{"compound": "titanium dioxide (110) (P4_2/mnm) on cubic barium oxide (100), lattice match 2", "method": "r²SCAN+rVV10 with HSE06 band edges", "VBM of TiO2 relative to BaO [eV]": -2.34, "CBM of TiO2 relative to BaO [eV]": -2.19}
{"compound": "hexagonal BaLiP", "space_group": "P6_3/mmc, No. 194", "method": "PBEsol+SOC", "computed energy gap [eV]": 0.9}